Simulation summary

Within DFT-r2SCAN, Hf3CBi (space group Cmcm) is found to have a unit cell volume of 376.2 Å³ and a number of formula units Z of 4.